DFT results

Q: What does r2SCAN meta-GGA give for YNi2GeSi in I4mm?
A: The resistivity times mean free path along worst axis is 12.1 ×10⁻¹⁶ Ω m².

Q: What does r2SCAN meta-GGA give for Mn5Si3-type Zr₅Si₃ in P6₃/mcm?
A: The plasma energy is 2.8 eV, the root mean square Fermi speed is 0.41 ×10⁶ m/s, the states of both spins at Fermi level is 0.35 per eV per atom, the electron phonon coupling lambda is 0.26, the transport electron phonon coupling is 0.27 and the phonon energy below which half of the transport coupling lies is 19 meV.

Q: What does r2SCAN meta-GGA give for the (11-20) surface of ZnAl10O16 in R3m?
A: The surface energy is 1.88 J/m2.

Task: estimate the r2SCAN meta-GGA result for Zr2Cr4Si3C3 in C2/c.
Answer: volume 11.9 Å³/atom